DFT-r2SCAN gives LuY₂H₄ in R3̄m, rhombohedral a cell volume (hexagonal axes, 42 atoms) of 607.3 Å³.